At the r²SCAN level, Al4InNP4 (space group R3m) shows a calculated minimum vertical band gap of 0.175 eV. According to MS1, ilmenite-type ZnSiO3 (space group R-3) (-2.25% uniaxial strain along [1-100], other dimensions held) has a calculated minimum vertical band gap of 4.655 eV.